Simulation summary

DFT-r2SCAN predicts that PtPdNiMn [Pmmm, no. 47] has a resistivity–mean free path product along the worst axis of 9.81 ×10⁻¹⁶ Ω m² and a charge-current spin polarization P<sub>j</sub> of 37 %.
r²SCAN with HSE06 band edges predicts that the nitrogen vacancy (V<sub>N</sub>) in Mg<sub>2</sub>GeSiN<sub>4</sub> [Pmn2<sub>1</sub>, no. 31] (Wyckoff site 2a, (x, y, z) = (0, 0.64, 0.65), atomic chemical potentials minimizing the defect formation energy) (remark: further charges may be stable) has a formation energy E<sub>f</sub> of the defect with charge +2 for a Fermi level at the top of the valence band of -0.09 eV, a formation energy E<sub>f</sub> of the defect with charge +1 for a Fermi level at the top of the valence band of 0.17 eV, a formation energy E<sub>f</sub> of the defect with charge 0 for a Fermi level at the top of the valence band of 3.04 eV and a formation energy E<sub>f</sub> of the defect with charge -1 for a Fermi level at the top of the valence band of 6.44 eV.
DFT-r2SCAN predicts that Ta<sub>7</sub>LuO<sub>19</sub> [P-6c2, no. 188] (remark: signs depend on the cell's orientation) has a SHG coefficient d<sub>22</sub> of -0.82 pm/V.
PBEsol+U gives IrCaBa<sub>2</sub>O<sub>6</sub> [Fm-3m, no. 225] (remark: has imaginary modes; without LO-TO splitting) a highest Γ-point phonon frequency of 771 1/cm.
Measurements on Zn2NF (phase not stated) find a band gap of 2.8 eV. r²SCANh gives Zn2NF [Fddd] a computed energy gap of 1.39 eV.
DFT-HSE06 predicts that hexagonal perovskite Ir<sub>2</sub>ZnBa<sub>3</sub>O<sub>9</sub> has a maximum magnitude of the atomic-sphere moment μ(Ir) of 0.40 μ_B and a maximum magnitude of the atomic-sphere moment μ(O) of 0.14 μ_B.
DFT-HSE06 gives Tl2ZnSnSe4 [I-42m] a computed direct band gap of 1.118 eV.
DFT-r2SCAN predicts that V<sub>3</sub>Nb<sub>3</sub>Sb<sub>2</sub> [R32, no. 155] has a free-carrier plasma energy without interband screening of 1.86 eV, a lowest plasmon energy of 20.03 eV, a quasi-static Q<sub>LSPR</sub> (−ε<sub>1</sub>/ε<sub>2</sub>) at 633 nm of 0.00, a solar absorptance α<sub>s</sub> (opaque) of 39 %, a T<sub>vis</sub> of a 10 nm film of 16 % and a bandwidth of hyperbolic dispersion of 0.00 eV.
DFT-r2SCAN gives Ga<sub>4</sub>AuTi<sub>5</sub> [P4/mmm, no. 123] an average atomic basin volume of titanium from Bader analysis of 11.8 Å3, an average atomic basin volume of gold from Bader analysis of 21.6 Å3 and an average atomic basin volume of gallium from Bader analysis of 19.2 Å3.
DFT-r2SCAN predicts that Al<sub>2</sub>GaSb<sub>3</sub> [P3m1, no. 156] (external pressure of 8 GPa) has a lowest optical phonon frequency at Γ (imaginary shown as negative) of 34.10 1/cm, an average κ<sub>L</sub> at 300 K of 30.07 W/(m K), a κ<sub>lat</sub> ⊥ c at 300 K of 30.39 W/(m K), a c-axis κ<sub>lat</sub> at 300 K of 29.42 W/(m K) and a lattice thermal conductivity (κ<sub>xx</sub> + κ<sub>yy</sub> + κ<sub>zz</sub>)/3 at 300 K with one isotope per element of 30.84 W/(m K).
TPSS gives the (010) surface of OsBiSe [P21/c] (9.6 Å film) a WF of 4.40 eV.
r²SCAN+rVV10 gives Mg2Sn2As3P [C2] a ΔE(VB1–VB2) of 0.04 eV.
DFT-r2SCAN predicts that Sc5HfIn6 [Immm] has an average QTAIM charge of Sc of 1.25 e, an average QTAIM charge of Hf of 0.69 e and an average QTAIM charge of In of -1.16 e.
r²SCAN+rVV10 gives Ia-3 In2O3(100) on Pnma LaBO3(101) a minimum atom–atom distance between film and substrate of 2.21 Å.
r²SCANh predicts that SrNa<sub>2</sub>Ge [Fm-3m, no. 225] has an average volume per atom of 25.6 Å³ per atom.
DFT-r2SCAN predicts that ScZnAl2 [Ama2] has a R(450 nm) of 54 %, a R(550 nm) of 58 %, a R(633 nm) of 60 % and a R(650 nm) of 59 %.